Computed values

CoHf2 in I4/mcm, No. 140 was studied in PBEsol+DMFT, where its max. long-lived d moment (PM state) equals 0.145 μB, its maximum instantaneous local moment of a d shell equals 1.433 μB and its quasiparticle mass enhancement equals 1.120.
Within r²SCAN, V2PuPbO8 in C2/m, No. 12 is found to have an effective density of states for holes at room temperature of 5.3e+20 cm⁻³, a separation of the two highest valence bands in the VBM spin channel of 0.18 eV and an energy offset to the valence-band maximum of the other spin channel of 0.88 eV.
Within r²SCAN, with faces that a learned potential relaxed and DFT didn't, NaBa4Sb3O12 in Im-3m is found to have an E_form of a 5 nm particle from MLFF-relaxed slabs not re-relaxed in DFT of -2.217 eV atom⁻¹.
Pt4TaMg3 in P4/mmm, No. 123 was studied in r²SCAN, where its lightness (L*) equals 82, its CIELAB a* equals 2, its CIE 1976 b* coordinate equals 4 and its metric chroma C*ab equals 5.
ZnCd4S4Se in R3m, No. 160 was studied in GGA-PBEsol, where its lowest optical phonon frequency at Γ (imaginary shown as negative) equals 28.89 cm-1.
Within r²SCAN, Zn2AuPd in Fm-3m, No. 225 is found to have an E_form of -0.41 eV atom⁻¹.
Within r²SCAN+rVV10 shifted to the HSE06 gap, Mn2TeS6 in C2/m is found to have a n∞ of 4.12, an electronic part of the relative permittivity (εel) of 17.0, a refractive index at 589 nm of 3.79, a long-wavelength birefringence of 1.169, a 589 nm birefringence of 0.687 and a direct-transition absorption onset at α = 1 × 10⁴ cm⁻¹ of 0.65 eV.
Within PET-OMAD-S (machine-learned potential), Cd5SnS4Se2 in P-3m1 (remark: without LO-TO splitting) is found to have a highest-frequency Γ mode without LO–TO splitting of 243 cm-1.
MnNiSbO6 in P-31c, No. 163 was studied in HSE, where its theoretical single-spin-channel band gap equals 4.19 eV.
hexagonal Co(10-11)/MnAs(10-10) was studied in r²SCAN+rVV10, where its W_sep equals 3.03 J m⁻², its minimum distance across the interface d_min equals 2.33 Å and its ΔΦ (Co relative to MnAs) equals 0.15 eV.
CsNpVI6 in P312 was studied in r²SCAN+U, where its E_hull equals 39 meV/atom and its mass density equals 4.31 g/cm^3.
Within r²SCAN+rVV10 shifted to the HSE06 gap, Cs4IO5 in I4, No. 79 is found to have a theoretical absorption onset energy minus bandgap of 1.45 eV, a direct-transition absorption onset at α = 10 × 10⁴ cm⁻¹ of 3.56 eV, an α_direct at λ = 589 nm of 0.00 per μm and a η_max of an ideal 0.5 μm thick solar cell (direct transitions only) of 1.8 %.
Y4C5(100)/Li2S(110) was studied in r²SCAN+rVV10 (remark: this method failed a lab check: work of separation), where its W_sep equals 0.850 J m⁻².
TiAu2Zn in Fm-3m was studied in r²SCAN, where its bulk modulus equals 152 GPa.
TlUO3F in P21/m was studied in r²SCAN, where its U 5f electron count per atom (filled states) equals 2.5, its normalized first moment of the occupied U 5f projected density of states about the VBM equals -1.99 eV, its O 2p electron count per atom (filled states) equals 4.4, its normalized first moment of the occupied O 2p projected density of states about the VBM equals -2.43 eV, its F 2p electron count per atom (filled states) equals 5.5 and its normalized first moment of the occupied F 2p projected density of states about the VBM equals -3.60 eV.
Within r²SCAN+rVV10+SOC, a neutral vacant Pb site (Va_Pb) (site 2 of 2) in Sn2Pb3MgTe6 in P-1, No. 2 (36-atom simulation cell, with respect to the elemental phases) (remark: doubtful: it includes the strain energy of another functional's geometry) is found to have a formation enthalpy of 1.35 eV.